NdPdBi2 [P4/nmm, no. 129] by r²SCAN+rVV10 -> unit-cell volume 208.5 Å³, number of atoms in the cell 8
Sc3MgAg4 [P4/mmm, no. 123] by DFT (r2SCAN) -> unit-cell volume 156.1 Å³, number of atoms in the cell 8
Ca2AuPd [Fm-3m, no. 225] by TPSS -> volume of the conventional unit cell 362.9 Å³, number of formula units Z 4
LaCrGe3 [P63/mmc, no. 194] by DFT (PBE) -> unit cell volume (10 atoms) 192.2 Å³
LiFeF4 [I41/a, no. 88] by r²SCAN+U -> cell volume (24 atoms) 244.8 Å³
CrCl2 [C2/m] by HSE06+D3 -> unit-cell volume (Z = 2) 131.1 Å³, volume per atom 21.85 Å³
HgCd3Te4 [R3m, no. 160] by DFT (PBEsol) -> cell volume V (hexagonal axes) 823.7 Å³, number of formula units Z 3
Ga3Al2P5 [R3m, no. 160] by DFT (PBEsol) -> volume of the unit cell (hexagonal axes) 607.5 Å³, number of formula units Z 3
LaAl2Ge2 [P-3m1, no. 164] by PET-OMat-S (machine-learned potential) -> unit cell volume (5 atoms) 113.8 Å³
Hf2WB2 [P4/mbm, no. 127] by BEEF-vdW -> unit cell volume 134.6 Å³, number of formula units Z 2
CsPaF6 [Cmme] by DFT (r2SCAN) -> unit-cell volume (32 atoms) 632.3 Å³
Ga4Al4Te3SeS4 [P3m1, no. 156] by rev-vdW-DF2 -> volume of the conventional unit cell 408.9 Å³, number of atoms in the cell 16, volume per atom 25.55 Å³
Ba3V2O8 [R-3m, no. 166] by DFT (r2SCAN) -> volume of the unit cell (hexagonal axes) 619.7 Å³, number of atoms in the cell 39, volume per atom 15.89 Å³
TaWSi2C4 [P3m1] by HISS -> conventional cell volume (8 atoms) 93.17 Å³, volume per atom 11.65 Å³
Be5Zr [P6/mmm] by PET-OMAD-S (machine-learned potential) -> cell volume V 61.47 Å³, number of formula units Z 1
Zr2Pd9Ge [P4/mmm, no. 123] by DFT (r2SCAN) -> unit-cell volume (12 atoms) 187.1 Å³
Gd2OSe2 [Pnma] by DFT (PBEsol) -> cell volume V (Z = 4) 438.3 Å³
CaMg3La2Ir4 [C222, no. 21] by MACE-MPA-0 (machine-learned potential) -> unit cell volume (Z = 2) 437.2 Å³
Tb2Co2In [P4/mbm, no. 127] by DFT (PBE) -> conventional cell volume 200.8 Å³, number of atoms in the cell 10
Fe4VC2Si [I4/mcm, no. 140] by DFT (PBE) -> cell volume V (32 atoms) 307.8 Å³
CsLu7S11 [Cmce] by r²SCAN+D4 -> conventional cell volume (152 atoms) 3794 Å³
Ba2Zn2In [C2/c] by DFT (r2SCAN) -> cell volume (20 atoms) 619.4 Å³
TaNBr [Cmmm, no. 65] by PET-OMat-S (machine-learned potential) -> cell volume V (Z = 4) 209.9 Å³
Mn2RuGa3 [P4/mmm] by PET-OMat-S (machine-learned potential) (remark: doubtful: it relaxed to a cell whose proportions differ from the given one's by over 8%) -> cell volume (6 atoms) 82.97 Å³